r²SCAN+rVV10 run on Ga2PTe [R3m, #160] finished: conventional cell volume (hexagonal axes, Z = 6) = 605.0 Å³
r2SCAN run on NiIrGe2 [P21/m] finished: conventional cell volume = 117.1 Å³, number of formula units Z = 2, volume per atom = 14.64 Å³
PBEsol+D3 run on F [R-3m] finished: conventional cell volume (hexagonal axes, 6 atoms) = 90.26 Å³
r2SCAN run on BaSnGe3O9 [P-6c2, #188] finished: conventional cell volume (Z = 2) = 428.1 Å³
PBEsol run on SrNi2Ga2 [Fddd, #70] finished: conventional cell volume (Z = 8) = 725.2 Å³
vdW-DF3-opt1 run on CaLaAu2Pb2 [P-3m1, #164] finished: conventional cell volume = 152.2 Å³, number of formula units Z = 1
PET-MAD-S 1.6+D3(BJ) (machine-learned potential) run on AsP5 [Cm, #8] finished: conventional cell volume (Z = 2) = 243.9 Å³
PBEsol run on FrNa2I2Br [Cm] finished: conventional cell volume (Z = 4) = 899.4 Å³, volume per atom = 37.48 Å³
MACE-MPA-0 (machine-learned potential) run on Ba3Al2O6 [I4/mmm, #139] finished: conventional cell volume (22 atoms) = 335.9 Å³
rev-vdW-DF2 run on Pt2SSeTe2 [P3m1] finished: conventional cell volume = 130.5 Å³, number of atoms in the cell = 6
PET-OMat-S (machine-learned potential) run on Mn4Fe2GeSi [P-4m2, #115] finished: conventional cell volume (8 atoms) = 90.39 Å³
PBEsol run on SrNb2Cu2 [I4/mmm, #139] finished: conventional cell volume (10 atoms) = 193.4 Å³